DFT-PBEsol predicts that CsLiTa2O6 (space group Fm-3m) has a cell volume of 520.4 Å³ and a number of atoms in the cell of 40.
GAM gives Y$_{2}$LiSn (space group #123) (remark: doubtful: it relaxed to a cell whose proportions differ from the given one's by over 8%) a volume of the conventional unit cell (Z = 1) of 104.4 Å³.
MACE-MPA-0 (machine-learned potential) predicts that GaGeBi (space group #166) has a volume of the conventional unit cell (hexagonal axes) of 536.0 Å³ and a number of formula units Z of 6.
MACE-MPA-0 (machine-learned potential) gives Ta$_{8}$Ni$_{3}$C (space group #89) a unit-cell volume (Z = 1) of 180.9 Å³.
PET-OMat-S (machine-learned potential) gives HfFe5 (space group P2/m) a unit cell volume (6 atoms) of 76.89 Å³.
DFT (r2SCAN) predicts that NaRbTeSe (space group P3m1) has a volume of the conventional unit cell of 153.5 Å³ and a number of atoms in the cell of 4.
r2SCAN+rVV10 gives Ag$_{2}$HgSnSe$_{2}$S$_{2}$ (space group #5) a unit-cell volume (Z = 2) of 413.6 Å³.
DFT (r2SCAN) predicts that lithium metaborate (LiBO$_{2}$) (space group #14) has a volume of the unit cell of 147.4 Å³, a number of formula units Z of 4 and a volume per atom of 9.210 Å³.
DFT (r2SCAN) predicts that ZrTc$_{4}$Ge$_{2}$ (space group #166) has a unit cell volume (hexagonal axes, Z = 3) of 335.6 Å³.
DFT (r2SCAN) gives LuIrB$_{4}$ (space group #65) a unit cell volume (Z = 4) of 238.6 Å³.
DFT (LDA) predicts that Ca2GaNbO6 (space group I4/m) has a conventional cell volume (Z = 2) of 223.0 Å³.
PET-OMAD-S (machine-learned potential) predicts that Ge2HfN4 (space group Pm) has a unit cell volume of 192.1 Å³ and a number of atoms in the cell of 14.